DFT results

Compound & Symmetry & Functional & Vibrational entropy (50 K) [J/(mol K)] & Vibrational entropy (100 K) [J/(mol K)] & Vibrational entropy (200 K) [J/(mol K)] & Vibrational entropy (298 K) [J/(mol K)] & Vibrational entropy (600 K) [J/(mol K)] & Vibrational entropy (1000 K) [J/(mol K)] \\
\hline
tetragonal BaMgPF & P4/nmm, #129 & r²SCAN & 11.2 & 36.8 & 84.4 & 119.2 & 185.6 & 236.0 \\